Ag2AlGaTe4 [#82]; PBEsol; volume 29.9 Å³/atom